First-principles data

Calculations on perovskite scandium chromite with r2SCAN+U yield a vibrational free energy F_vib at T = 50 K of 73 meV per atom, a vibrational free energy F_vib at T = 100 K of 73 meV per atom, a vibrational free energy F_vib at T = 200 K of 67 meV per atom, a vibrational free energy F_vib at T = 298 K of 54 meV per atom, a vibrational free energy F_vib at T = 600 K of -19 meV per atom and a vibrational free energy F_vib at T = 1000 K of -172 meV per atom.